DFT results

At the DFT (r2SCAN) level, AgSbOSe (P21) shows a mean Bader basin volume (Ag) of 20.6 Å³, a mean Bader basin volume (Sb) of 24.0 Å³, a mean Bader basin volume (O) of 15.8 Å³ and a mean Bader basin volume (Se) of 29.5 Å³. At the DFT (r2SCAN) level, PbVOF5 (Pbcm) shows a mean Bader basin volume (Pb) of 20.9 Å³, a mean Bader basin volume (V) of 6.2 Å³, a mean Bader basin volume (O) of 16.4 Å³ and a mean Bader basin volume (F) of 13.6 Å³.